Q: What does r²SCAN give for the Cu 2p core level of Ca3Cu2O5 in Immm, #71 (reference: copper, in space group 225) (remark: Divalent Cu's line probably comes out about 2 eV too low, so even the shift's sign may be wrong)?
A: The initial-state contribution to the core-level shift is 0.10 eV.

Q: What does r²SCAN give for the O 1s core level of Ba4MnRuO8 in Cmmm, #65 (reference: IrO2, in space group 136)?
A: The initial-state contribution to the core-level shift is -1.83 eV.

Q: What does r²SCAN give for the Rh 3d core level of Ca3CuRhO6 in C2/c, #15 (reference: rhodium, in space group 225)?
A: The initial-state contribution to the core-level shift is 0.69 eV.

Q: What does r²SCAN give for the Ti 2p core level of NASICON-type CuTi2(PO4)3 (reference: titanium, in space group 194)?
A: The initial-state contribution to the core-level shift is 2.84 eV.

Q: What does r²SCAN give for the La 3d core level of weberite-type La3TaO7 (reference: fcc lanthanum, in space group 225)?
A: The initial-state contribution to the core-level shift is -3.66 eV.